Computed values

| crystal | space group | method | remark | onset of direct absorption at 1 per μm [eV] | calculated onset above band gap [eV] | onset of direct absorption at 10 per μm [eV] | direct absorption at 589 nm [per μm] | efficiency of an ideal solar cell 0.5 μm thick by direct absorption [%] |
|---|---|---|---|---|---|---|---|---|
| tetragonal KScCl2F2 | P4/mmm | r2SCAN shifted to the HSE06 gap | - | 6.14 | 0.04 | 6.19 | 0.00 | 0.0 |
| triclinic C30H26N4S4 | P-1 | r2SCAN+rVV10 shifted to the HSE06 gap | - | 4.03 | 0.10 | 4.10 | 0.00 | 0.0 |
| BaAl2Si2O8 | C2/c | r2SCAN shifted to the HSE06 gap | - | 7.54 | 0.89 | 8.21 | 0.00 | 0.0 |
| rhombohedral Ca2AuO2Cl | R-3m | r2SCAN shifted to the HSE06 gap+SOC | - | 3.77 | 0.01 | 3.82 | 0.00 | 0.3 |
| tetragonal Rb2PbI2F2 | I4/mmm | r2SCAN+rVV10 shifted to the HSE06 gap | - | 3.91 | 0.03 | 4.71 | 0.00 | 0.1 |
| tetragonal LiBe2AlTe4 | I-42m | r2SCAN+rVV10 shifted to the HSE06 gap | - | 3.55 | 0.72 | 3.91 | 0.00 | 1.5 |
| PuF4 | Fmmm | r2SCAN+rVV10 shifted to the HSE06 gap | - | 3.99 | 0.07 | 5.80 | 0.00 | 0.0 |
| rhombohedral LiMoO2 | R-3m | r2SCAN+U shifted to the HSE06 gap | - | 2.99 | 0.16 | 3.33 | 0.00 | 4.3 |
| orthorhombic Eu2TiO5 | Pnma | r2SCAN shifted to the HSE06 gap | - | 3.46 | 0.05 | 3.70 | 0.00 | 1.4 |
| monoclinic BHSe | C2/m | r2SCAN+rVV10 shifted to the HSE06 gap | - | 3.63 | 0.37 | 5.58 | 0.00 | 0.9 |
| orthorhombic Ta3O7F | Cmmm | r2SCAN shifted to the HSE06 gap | - | 4.45 | 0.68 | 4.71 | 0.00 | 0.0 |
| rhombohedral Tl2HgThBr6 | R3 | r2SCAN shifted to the HSE06 gap+SOC | - | 3.80 | 0.08 | 3.98 | 0.00 | 0.2 |
| NiSb2O6 | P42/mnm | r2SCAN+U shifted to the HSE06 gap | - | 3.61 | 0.76 | 4.74 | 0.00 | 1.4 |
| orthorhombic KAsO3 | P212121 | r2SCAN shifted to the HSE06 gap | - | 5.95 | 0.55 | 6.44 | 0.00 | 0.0 |
| monoclinic Ca2ScVO6 | P21/c | r2SCAN shifted to the HSE06 gap | - | 3.19 | 0.09 | 3.35 | 0.00 | 2.9 |
| rhombohedral SrNb2O3(PO4)2 | R-3m | r2SCAN shifted to the HSE06 gap | - | 3.80 | 0.42 | 4.31 | 0.00 | 0.5 |
| monoclinic C8H12N6NiO2S2 | P21/c | r2SCAN+rVV10 shifted to the HSE06 gap | - | 5.52 | 0.24 | 6.22 | 0.00 | 0.0 |
| monoclinic Na2SrNpCl8 | P2/m | r2SCAN+rVV10 shifted to the HSE06 gap | - | 3.08 | 0.11 | 4.20 | 0.00 | 2.9 |
| Hg3GeSe2F6 | P-3m1 | r2SCAN+rVV10 shifted to the HSE06 gap | - | 4.13 | 0.38 | 4.20 | 0.00 | 0.0 |
| monoclinic CsHB2P2O9 | P21/c | r2SCAN shifted to the HSE06 gap | - | 8.87 | 0.96 | 9.74 | 0.00 | 0.0 |
| monoclinic YSnF7 | P21 | r2SCAN shifted to the HSE06 gap | - | 7.77 | 0.27 | 8.69 | 0.00 | 0.0 |
| orthorhombic Tb2GeB2O8 | Pbcn | r2SCAN shifted to the HSE06 gap | 4f levels left out | 7.05 | 0.32 | 7.63 | 0.00 | 0.0 |
| FeSe2O5 | Pbcn | r2SCAN+U shifted to the HSE06 gap | - | 2.98 | 0.15 | 4.67 | 0.00 | 3.9 |
| tetragonal Ba4Hf3O10 | I4/mmm | r2SCAN shifted to the HSE06 gap | - | 5.39 | 0.20 | 6.06 | 0.00 | 0.0 |
| rhombohedral YAcBi2O6 | R3 | r2SCAN shifted to the HSE06 gap+SOC | - | 3.77 | 0.07 | 3.88 | 0.00 | 0.3 |
| AgIn(SeO4)2 | R-3 | r2SCAN shifted to the HSE06 gap | - | 4.65 | 0.93 | 5.49 | 0.00 | 0.0 |
| trigonal BaCrIO6 | P312 | r2SCAN shifted to the HSE06 gap | - | 3.84 | 0.29 | 4.34 | 0.00 | 0.2 |
| tetragonal NaLaNb2O7 | I-4m2 | r2SCAN shifted to the HSE06 gap | - | 4.30 | 1.23 | 5.09 | 0.00 | 0.2 |
| Zn3Mn2Si4O14 | C2/c | r2SCAN+U shifted to the HSE06 gap | - | 3.66 | 0.14 | 4.98 | 0.00 | 0.7 |
| orthorhombic KSrVO4 | P212121 | r2SCAN shifted to the HSE06 gap | - | 5.52 | 0.01 | 5.65 | 0.00 | 0.0 |
| Cu2NiO3 | Pmmn | r2SCAN+U shifted to the HSE06 gap | - | 3.42 | 0.20 | 3.47 | 0.00 | 1.5 |
| tetragonal CaY2F8 | P4/mmm | r2SCAN shifted to the HSE06 gap | - | 10.05 | 0.82 | 10.50 | 0.00 | 0.0 |